When a neutral Te vacancy (site 3 of 3) in Pb7SeTe6 [I4/mmm] (28-atom cell, from the pure elements) is calculated with PBEsol, the formation energy is 1.76 eV.
We ran r2SCAN+rVV10 on a neutral Bi vacancy in PbBi2S4 [R-3m] (Bi-rich) and found that its formation energy is 3.15 eV.
We ran LDA on the neutral Ga_Zn defect (8-fold site) in Ca2Zn3InGa4 [P-4m2] (relative to the pure elements, supercell of 30 atoms) (remark: doubtful: it includes the strain energy of another functional's geometry) and found that its formation energy is -0.17 eV.
We ran HSE06 on the neutral V_Nb defect (next to 4 C and 1 N) in TiNbCN [P-6m2] (relative to the pure elements, supercell of 36 atoms) (remark: doubtful: it includes the strain energy of another functional's geometry) and found that its formation energy is 4.44 eV.